Computed values

Task: estimate the r2SCAN result for hexagonal InHf4C2Sb in P-6m2.
Answer: unit cell volume 139.1 Å³, number of atoms in the cell 8 and volume per atom 17.39 Å³

Q: What does PBEsol give for Ti2VNi in P4/mmm?
A: The unit cell volume is 55.02 Å³, the number of formula units Z is 1 and the volume per atom is 13.75 Å³.

Task: estimate the r2SCAN result for monoclinic BiInAu3Sb in P2_1/m.
Answer: unit cell volume 291.1 Å³, number of formula units Z 2 and volume per atom 24.26 Å³

Q: What does r2SCAN give for trigonal Pt2RhIr in P3m1?
A: The unit cell volume (Z = 1) is 58.71 Å³.

Q: What does r2SCAN give for hexagonal AlRu3Ti3Ge2 in P-62m?
A: The unit cell volume (9 atoms) is 130.8 Å³.

Q: What does PBEsol give for tetragonal In2AuLiSe4 in I-4?
A: The unit cell volume (16 atoms) is 421.5 Å³.

Task: estimate the PET-OMat-S (machine-learned potential) result for orthorhombic WB4 (tungsten tetraboride) in Immm.
Answer: unit cell volume (10 atoms) 85.89 Å³

Task: estimate the PBEsol result for In2ScAl5N8 in Cm.
Answer: unit cell volume (32 atoms) 385.4 Å³

Task: estimate the r2SCAN result for NpPuAs2 in R-3m.
Answer: unit cell volume (hexagonal axes) 317.0 Å³, number of atoms in the cell 12 and volume per atom 26.42 Å³

Q: What does r2SCAN+D3(BJ)-ATM give for BCT-zinc oxide?
A: The unit cell volume is 98.06 Å³, the number of formula units Z is 4 and the volume per atom is 12.26 Å³.

Q: What does PBEsol give for tetragonal ScBaGeF in P4/nmm?
A: The unit cell volume is 196.9 Å³ and the number of atoms in the cell is 8.

Task: estimate the PBEsol result for Cd2STe in Cm.
Answer: unit cell volume 192.8 Å³ and number of formula units Z 2